Computed values

| crystal | space group | theory | wavelength (dip in reflectance) [nm] | reflectance (dip in reflectance) [%] |
|---|---|---|---|---|
| Ga3 Sr1 Zn4 | No. 123 | r2SCAN | 580 | 50 |
| Ba1 Cu1 Si2 | No. 59 | r2SCAN | 670 | 40 |